Simulation summary

| crystal | symmetry | method | result |
|---|---|---|---|
| CdZnTe2 | P3m1 | r2SCAN meta-GGA | cell volume (4 atoms) 126.3 Å³; volume per atom 31.58 Å³ |
| monoclinic ordered Hf0.5Ti0.5N | C2/m, no. 12 | r2SCAN meta-GGA | unit cell volume 169.6 Å³; number of atoms in the cell 16 |
| Ba5Mg | P4/mmm | r²SCAN+D3(BJ) | unit cell volume (6 atoms) 343.5 Å³; volume per atom 57.26 Å³ |
| orthorhombic Ba1 Cl2 Eu1 H2 | Imma, no. 74 | PET-OMat-S (machine-learned potential) | cell volume (Z = 4) 516.5 Å³ |
| rock-salt germanium monoselenide | Fm-3m, no. 225 | rev-vdW-DF2 | volume of the unit cell (Z = 4) 178.1 Å³; volume per atom 22.27 Å³ |
| MgCdS2 | P3m1 | SevenNet-l3i5 (machine-learned potential) | volume of the conventional unit cell 295.9 Å³; number of formula units Z 3 |
| monoclinic As7 Rb3 | P2_1/m, no. 11 | r²SCAN+rVV10 | unit cell volume 688.4 Å³; number of formula units Z 2 |
| trigonal Cl3 Cu3 H6 O6 Y1 | P-3m1, no. 164 | r2SCAN meta-GGA | unit cell volume 221.3 Å³; number of formula units Z 1 |
| tetragonal Ac1 Al1 F6 | P4_2/mcm, no. 132 | r²SCAN+rVV10 | volume of the unit cell (Z = 2) 212.0 Å³ |
| B3 silver(I) bromide | - | r2SCAN meta-GGA | unit cell volume 243.7 Å³; number of formula units Z 4 |
| hexagonal Ga6 Ni4 Y1 | P-6m2, no. 187 | r2SCAN meta-GGA | conventional cell volume 159.2 Å³; number of atoms in the cell 11 |
| rhombohedral potassium metaborate | R-3c, no. 167 | r²SCAN+rVV10 | unit cell volume (hexagonal axes) 989.3 Å³; number of formula units Z 18 |
| monoclinic La1 N6 Nb1 Ta2 | C2/m, no. 12 | r2SCAN meta-GGA | volume of the conventional unit cell 526.8 Å³; number of atoms in the cell 40 |
| Zn3Si2As6H4 | I-42d | r²SCANh | volume of the unit cell (60 atoms) 1100 Å³; volume per atom 18.34 Å³ |
| tetragonal Fe1 Hf2 Ni9 | P4/mmm, no. 123 | r2SCAN meta-GGA | unit cell volume 144.4 Å³; number of atoms in the cell 12 |
| La3YSb2Se2 | Pm | DFT (PBEsol) | cell volume V 234.0 Å³; number of atoms in the cell 8 |
| hexagonal Hg1 Pb1 S2 | P-6m2, no. 187 | rev-vdW-DF2 | unit cell volume 260.3 Å³; number of atoms in the cell 8; volume per atom 32.54 Å³ |
| monoclinic Ni1 Pt3 W1 | Cm, no. 8 | EAM (force field) | volume of the unit cell 146.2 Å³; number of formula units Z 2; volume per atom 14.62 Å³ |
| ZnCdO2 | P4/mmm | vdW-DF2 | volume of the conventional unit cell 51.79 Å³; number of formula units Z 1; volume per atom 12.95 Å³ |
| CaCu5-type lanthanum pentanickel | P6/mmm, no. 191 | DFT (PBE) | conventional cell volume 86.29 Å³; number of atoms in the cell 6 |
| Ca2Cu3Zn | P63/mmc | DFT (PBEsol) | unit-cell volume 206.3 Å³; number of atoms in the cell 12; volume per atom 17.19 Å³ |
| tetragonal Co3 Pd4 | I4/mmm, no. 139 | r2SCAN meta-GGA | volume of the unit cell (14 atoms) 186.5 Å³; volume per atom 13.32 Å³ |
| rhombohedral ordered AlP0.5As0.5 | R3m, no. 160 | GFN1-xTB (tight binding) | unit-cell volume (hexagonal axes, 12 atoms) 257.4 Å³ |
| triclinic potassium metaarsenate | P-1, no. 2 | r2SCAN meta-GGA | unit cell volume 527.7 Å³; number of formula units Z 6 |
| tetragonal Ag3 Au1 Sc2 | P4mm, no. 99 | r2SCAN meta-GGA | unit cell volume (6 atoms) 110.9 Å³; volume per atom 18.48 Å³ |
| orthorhombic Co1 Fe1 I1 P1 | Pmm2, no. 25 | r²SCAN+rVV10 | volume of the conventional unit cell 74.27 Å³; number of atoms in the cell 4 |
| tetragonal Ge1 V1 W1 | I4mm, no. 107 | DFT (PBE) | unit cell volume (6 atoms) 88.40 Å³; volume per atom 14.73 Å³ |
| tetragonal titanium mononitride | I4/mmm, no. 139 | DFT (PBEsol) | cell volume 37.21 Å³; number of atoms in the cell 4 |
| rhombohedral As2 Ga1 In3 P2 | R3m, no. 160 | DFT (PBE) | cell volume V (hexagonal axes) 1276 Å³; number of formula units Z 6 |
| rhombohedral Cl2 F1 Pm1 | R3m, no. 160 | r²SCAN+rVV10 | conventional cell volume (hexagonal axes, 12 atoms) 269.6 Å³ |
| monoclinic yttrium(III) oxide | P2_1/m, no. 11 | r2SCAN meta-GGA | unit-cell volume (30 atoms) 419.7 Å³ |
| TiMo3N4 | P2/m | DFT (PBEsol) | volume of the conventional unit cell 77.54 Å³; number of atoms in the cell 8 |